DFT results

Task: estimate the PBE+D3(BJ) result for TaWS3Te (space group P3m1).
Answer: cell volume (Z = 1) 115.0 Å³

Task: estimate the SevenNet-0 (machine-learned potential) result for InAuPdCu (space group P3m1).
Answer: volume of the unit cell 78.25 Å³ and number of formula units Z 1

Q: What does DFT (r2SCAN) give for Ti3Pd7 (space group C2/m)?
A: The unit cell volume is 298.4 Å³ and the number of atoms in the cell is 20.

Task: estimate the hybrid DFT (HSE06) result for Na2LaScSeS3 (space group Pm).
Answer: unit-cell volume (Z = 1) 189.2 Å³

Q: What does r²SCAN+D3(BJ) give for cadmium bromide (space group R-3m)?
A: The unit cell volume (hexagonal axes, Z = 6) is 521.3 Å³.

Q: What does DFT (r2SCAN) give for Bi2O2S (space group Pnnm)?
A: The cell volume (10 atoms) is 180.5 Å³ and the volume per atom is 18.05 Å³.

Task: estimate the DFT-LDA result for Rb3NbO8 (space group I-42m).
Answer: cell volume V (Z = 2) 367.0 Å³

Q: What does DFT (PBE) give for ordered AgI0.5Br0.5 (space group P4/nmm)?
A: The cell volume (8 atoms) is 217.3 Å³.

Q: What does SevenNet-0 (machine-learned potential) give for LuScS2O6ClF (space group Pm)?
A: The cell volume (Z = 1) is 191.3 Å³.

Q: What does DFT (r2SCAN) give for NaLi2PbF8 (space group P2/m)?
A: The unit cell volume (Z = 1) is 147.1 Å³.

Q: What does r²SCAN+rVV10 give for arsenic triselenide (space group C2/m)?
A: The cell volume (Z = 4) is 483.8 Å³.

Q: What does MS-PBEl give for Zr2AgCu (space group P4mm)?
A: The unit cell volume (4 atoms) is 74.69 Å³.